Computed values

Calculations on intermetallic ZrTa₂W (P4/mmm, no. 123) with r2SCAN yield a mean Bader basin volume (Zr) of 16.6 Å³, a mean Bader basin volume (Ta) of 19.1 Å³ and a mean Bader basin volume (W) of 19.6 Å³.
Calculations on YPd2Sn (Fm-3m) (at 2.5 GPa) with HSEsol (remark: without LO-TO splitting) yield a highest zone-center phonon frequency of 184 cm⁻¹.